First-principles data

r²SCAN+U gives magnesium indium chromium oxide (MgInCrO4) [P4122] an electron occupation of the 2p subshell per oxygen atom of 5.1 and a mean energy of the filled oxygen 2p states measured from the valence band edge of -2.89 eV.
r²SCAN+rVV10 with HSE06 band edges predicts that the MgBr2 (0001) [P-3m1]/Cs2TeCl6 (111) [Fm-3m] heterointerface has a valence band step from Cs2TeCl6 to MgBr2 of -1.26 eV and a conduction band step from Cs2TeCl6 to MgBr2 of 1.01 eV.
r²SCAN+rVV10 predicts that C6H18N4O4 [P21/c] has a formation enthalpy of -0.49 eV atom⁻¹.
r²SCAN predicts that CaY2Cu2 intermetallic [P4/mbm] has a principal component of the electric field gradient at the copper site of -4.46 ×10²¹ V/m², an electric field gradient asymmetry η at the copper nucleus of 0.16, an absolute value of the nuclear quadrupole coupling constant of copper of 23.7 MHz and a Cu NQR frequency ν_NQR (highest line) of 11.9 MHz.
r²SCAN + SOC predicts that C9H7Mo2N7O6 [P-1] has a valence-band spin splitting Δ_v of 0.00 meV, a k-linear spin-splitting coefficient of the valence band of 0.00 eV Å, a spin-orbit-induced spin splitting in the conduction band of 0.00 meV and a SOC-induced spin-splitting parameter α (conduction band) of 0.00 eV Å.
r²SCAN+rVV10 shifted to the HSE06 gap predicts that SnN2I2 [C2/m] has an E_onset (direct absorption, α = 1/μm) of 2.99 eV, a theoretical E_onset − E_g of 0.29 eV, an E_onset (direct absorption, α = 10/μm) of 3.25 eV, an α_direct at λ = 589 nm of 0.00 per μm and an ideal solar conversion efficiency of a 0.5 micron thick PV cell without phonon-assisted absorption of 4.0 %.
r²SCAN gives Sc4BBi2 [I4/mmm] an ε′(633 nm) of 5.5 and an ε″(633 nm) of 13.
r²SCAN gives Ba4Ru3PoO12 [C2/m] a V/N of 14.7 Å³ per atom.
HSE06 predicts that P interstitial migration in fluorite-type calcium difluoride [Fm-3m] (+5 charge state) (remark: 7 of the search's elastic bands or relaxations gave no result, which could hide a lower path; In r2SCAN a form with the displaced host atom further from the guest, or the host further rearranged, lies up to 0.1 eV below the lowest compact form; In r2SCAN the search met a form with two or more host atoms on other elements' sites, 2.6 eV under the path's top) has a migration barrier for 3D percolation of 2.91 eV.
r²SCAN+U shifted to the HSE06 gap predicts that manganese niobium oxide (Mn3Nb6O11) [P-3m1] has a refractive index extrapolated to infinite wavelength of 2.87, an optical permittivity ε_opt of 8.25, an index of refraction n for 589 nm light of 3.11, an optical anisotropy Δn in the long-wavelength limit of 0.106, a birefringence Δn at 589 nm of 0.167 and an E_onset (direct absorption, α = 1/μm) of 1.71 eV.
optB88-vdW predicts that Cu_Si in silicon(IV) oxide [P6322] (1 out of 12) has a total magnetic moment per cell of 2.999 μB and a largest on-site spin moment of 1.049 μB.
r²SCAN+rVV10 predicts that VCo intermetallic [Pm-3m] has a mass density of 7.63 g/cm³, an E_hull (compound itself excluded from the hull) of -46 meV per atom, an atomisation energy per atom of 5.12 eV atom⁻¹ and an electronic density of states at the Fermi level N(E_F) of 0.42 per eV per atom.
r²SCAN+rVV10 gives SrCa2InO [P4/mmm] a formation enthalpy of -1.55 eV atom⁻¹.
r²SCAN+U predicts that manganese ruthenium oxide (MnRuO4) [I41md] (600 K) has a median heat-carrier MFP of 26 nm, a median phonon group velocity (heat-carrying modes) of 4.0 km s⁻¹ and a thermal-conductivity-weighted median phonon lifetime of 6.0 ps.
r²SCAN gives LiGaSi2O6 clinopyroxene [C2/c] (remark: without LO-TO splitting) an ω_max(Γ) of 1113 1/cm.
r²SCAN+rVV10 gives C4H10N2O10Zn [C2/c] an energy above the convex hull of 477 meV per atom, an atomisation energy per atom of 4.09 eV atom⁻¹ and a mass density of 2.19 g/cm³.
r²SCAN predicts that Co2CuGa3 [P4/mmm] has an unscreened free-carrier plasma energy ħω_p of 4.70 eV, a smallest principal Drude plasma energy ħω_p of 3.76 eV, a ħω of the lowest plasmon of 17.48 eV, a solar absorptance of an opaque sample of 44 %, a VLT (10 nm film) of 28 % and a hyperbolic window width of 0.00 eV.
r²SCAN predicts that niobium indium aluminum carbide (Nb4InAlC2) [P-6m2] has a formation enthalpy of -0.56 eV atom⁻¹.
r²SCAN+rVV10 with HSE06 band edges predicts that N_Se in Sn3TeSe8 [R-3m] (18h position, fractional coordinates 0.16, 0.84, 0.08, optimal growth conditions for forming this defect) (remark: further charges may be stable) has a formation energy at the VBM for charge state +3 of 3.79 eV and a formation energy at the VBM for charge state -1 of 3.65 eV.
r²SCAN gives MgIn2SiSn2 [Ibam] (fixed MgIn2GaSn2 cell) a near-Fermi-level density of states (DOS, window half-width ≈ 0.4 eV) of 0.347 states/eV per atom.
r²SCAN gives Ti2TaAl [P4/mmm] an abs(m_spin) on Ti (SOC) of 0.54 μB.
HSE06 + SOC gives n-type carriers in zirconium disulphide [R-3m] a S (900 K, doping 1e+18 cm⁻³) of -686 μV/K, a S (900 K, doping 1e+19 cm⁻³) of -489 μV/K, a S (900 K, doping 1e+20 cm⁻³) of -294 μV/K and a S (900 K, doping 1e+21 cm⁻³) of -125 μV/K.
r²SCAN+rVV10 predicts that NaNpSeS [R3m] has an electron effective mass in the ab plane of 0.40 m_e and an effective electron mass in the c direction of 3.1 m_e.
SOGGA predicts that strontium hexafluorogermanate [R-3m] has a direction-averaged hole mass m_h (harmonic mean) of 2.772 m_e, a shear modulus (VRH average) of 22.74 GPa, a Young's modulus (Voigt–Reuss–Hill average) of 60.95 GPa, a single-crystal elastic constant C11 of 85.02 GPa and a single-crystal elastic constant C12 of 56.90 GPa.